When Al1 Lu2 Si2 [Immm] is calculated with r2SCAN, the mean Bader charge (Lu) is 1.47 e, the mean Bader charge (Al) is 0.88 e and the mean Bader charge (Si) is -1.91 e. We ran r2SCAN+rVV10 on Ag5 La1 Ra2 S6 [C2/m] and found that its electrons per atom (filled shells, Ag 4d) is 9.8, its band centre from the valence band top (filled shells, Ag 4d) is -3.61 eV, its electrons per atom (filled shells, La 5d) is 1.9, its electrons per atom (filled shells, La 4f) is 0.2, its band centre from the valence band top (filled shells, La 4f) is -1.53 eV and its electrons per atom (filled shells, S 3p) is 5.1. We ran r2SCAN on a (0 0 1)-oriented In1 Ni2 Tb2 surface [Cmmm] (a half-occupied layer of Tb termination above Ni$_2$In) and found that its tensile surface stress averaged over directions is 0.9 N/m. We ran r2SCAN+rVV10 with HSE06 band edges on an Al$_{Be}$ center in alpha-beryllium dichloride (in the growth that favours it most) and found that its formation energy with Fermi level at valence band top (charge +1) is -2.67 eV, its formation energy with Fermi level at valence band top (charge 0) is 2.18 eV, its formation energy with Fermi level at valence band top (charge -1) is 7.86 eV, its formation energy with Fermi level at valence band top (charge -2) is 14.68 eV and its formation energy with Fermi level at valence band top (charge -3) is 23.13 eV. When As1 Pt4 Sn3 Sr2 [P-4m2] is calculated with r2SCAN, the permittivity at 633 nm (ε1) is -8.1 and the permittivity at 633 nm (ε2) is 13. When Br1 Ca1 Cl2 Na1 [P2$_1$/m] is calculated with r2SCAN+rVV10, the electrons per atom (filled shells, Br 4p) is 5.7, the band centre from the valence band top (filled shells, Br 4p) is -0.99 eV, the electrons per atom (filled shells, Cl 3p) is 5.8 and the band centre from the valence band top (filled shells, Cl 3p) is -1.37 eV. When Na2LiPSe4 [I-4] is calculated with r2SCAN, the static permittivity is 14.0. When Al4 Co3 Ir1 [P4/mmm] is calculated with r2SCAN, the net moment is 0.04 μB/atom. We ran PBEsol+DMFT on Pt3 V1 [P6$_3$/mmc] and found that its largest lasting moment of a d shell in the paramagnet is 0.654 μB, its largest instantaneous moment of a d shell is 1.971 μB and its mass enhancement of the quasiparticles is 1.301. We ran r2SCAN+rVV10 on Pt2 Se3 [R-3m] and found that its mean on site force constant (Pt) is 250 N/m and its mean on site force constant (Se) is 154 N/m. We ran r2SCAN+rVV10 on Cs5 S3 [I4/m] and found that its energy above hull is 12 meV/atom, its cohesive energy is 2.88 eV/atom and its density is 4.26 g/cm³. We ran r2SCAN on Ge1 Mg1 Zr1 [Pnma] and found that its colour CIELAB (L*) is 74, its colour CIELAB (a*) is 2, its colour CIELAB (b*) is -1 and its colour CIELAB (C*) is 2. When Ag1 In2 La3 [P4/mmm] is calculated with r2SCAN, the resistivity times mean free path along worst axis is 22.0 ×10⁻¹⁶ Ω m² and the spin polarisation of current is -13 %. We ran r2SCAN on ordered BeSn$_{0.5}$Si$_{0.5}$P$_2$ [P-4m2] and found that its shear modulus is 64 GPa and its Young's modulus is 155 GPa. When Ba2Au4Zn3Sn [P-4m2] is calculated with r2SCAN, the reflectance (450 nm) is 68 %, the reflectance (550 nm) is 67 %, the reflectance (633 nm) is 67 % and the reflectance (650 nm) is 67 %. We ran r2SCAN+rVV10 on amorphous Se$_{0.63}$Sb$_{0.23}$Ge$_{0.09}$In$_{0.05}$ (remark: a learned potential made the glass; this method failed its lab check; its conductivities tend to be low) and found that its Allen-Feldman thermal conductivity at 300 K is 0.158 W/(m K) and its thermal diffusivity at 300 K is 0.120 mm²/s.